* CuIrWTi (P4mm): r2SCAN unit-cell volume 57.94 Å³, number of formula units Z 1
* Al2InS3 (C2/m): rVV10 unit-cell volume (Z = 4) 578.0 Å³
* IrSrO4 (P-1): r2SCAN unit-cell volume (12 atoms) 169.2 Å³
* CuCo3Ti2 (R-3m): PBEsol unit-cell volume (hexagonal axes) 217.3 Å³, number of formula units Z 3